DFT results

| Formula | Symmetry | Method | Result |
|---|---|---|---|
| cubic perovskite BTO | - | PBEsol+U | unit cell volume 63.83 Å³; number of formula units Z 1 |
| CuAg5 | P4/nmm | r2SCAN | cell volume 195.7 Å³; number of atoms in the cell 12 |
| Si<sub>4</sub>GeC<sub>3</sub> | P-43m | PBEsol | unit-cell volume 101.5 Å³; number of atoms in the cell 8; volume per atom 12.68 Å³ |
| ZrCuGe | P4/nmm | MS2 | unit-cell volume 96.04 Å³; number of formula units Z 2; volume per atom 16.01 Å³ |
| alpha-LiAlO2 | R-3m | r2SCAN | unit-cell volume (hexagonal axes, Z = 3) 95.76 Å³; volume per atom 7.980 Å³ |
| K<sub>4</sub>MnO<sub>3</sub>I<sub>2</sub> | C2/m | r2SCAN+rVV10 | volume of the unit cell (Z = 4) 1188 Å³ |
| LiTi<sub>2</sub>O<sub>4</sub> | R-3m | r2SCAN+U | volume of the conventional unit cell (hexagonal axes, 42 atoms) 449.4 Å³ |
| Cs2MgH4 | I4/mmm | PBEsol | unit cell volume (14 atoms) 262.1 Å³ |
| Li2PtO3 | Fddd | r2SCAN | volume of the conventional unit cell (96 atoms) 892.8 Å³ |
| CuSbTe | Pmn2<sub>1</sub> | r2SCAN+SOC | unit cell volume 145.1 Å³; number of atoms in the cell 6 |
| BaHfSb<sub>2</sub>O<sub>8</sub> | C2/m | PBEsol | volume of the conventional unit cell (Z = 2) 406.6 Å³ |
| BaNi5Sb3 | Cmcm | r2SCAN | volume of the unit cell (36 atoms) 658.8 Å³ |